Simulation summary

Formula	Space group	Case	Theory	Remark	ΔHf (EF = E_VBM + Eg/2) [eV]
alpha-ZnP2	-	S_P defect, 8b lattice site, (x, y, z) = (0.01, 0.02, 0.37), growth limit where this defect forms most easily	r²SCAN with HSE06 band edges	-	1.43
Zn2SnO4 (zinc tin oxide)	No. 65	Sn_Zn defect, optimal growth conditions for forming the defect	r²SCAN with HSE06 band edges	further charges may be stable	-1.04
BaAgP3O9	P212121	interstitial Ba, in the growth that favours it most	r²SCAN with HSE06 band edges	further charges may be stable	4.75
rock-salt PbSe	-	V_Pb defect, optimal growth conditions for forming the defect	r²SCAN+rVV10 with HSE06 band edges	-	-0.10
rhombohedral B4C	-	V_B defect, Wyckoff position 18h (0.17, 0.83, 0.14), at the chemical potential limit most favourable to the defect	r²SCAN with HSE06 band edges	-	4.41
Sr2RhTaO6 (strontium rhodium tantalum oxide)	No. 87	Rh_Sr defect, optimal growth conditions for forming the defect	r²SCAN with HSE06 band edges	-	2.41
Cs2Te3 (cesium telluride)	No. 36	As_Te defect, Wyckoff 4a (0, 0.28, 0.65), at the chemical potential limit that most favors the defect	r²SCAN+rVV10 with HSE06 band edges	-	0.49
Mg4SnSe6 (magnesium tin selenide)	No. 9	V_Se defect, Wyckoff 4a (0.12, 0.27, 0.29), at the chemical potential limit that most favors the defect	r²SCAN+rVV10 with HSE06 band edges	further charges may be stable	0.82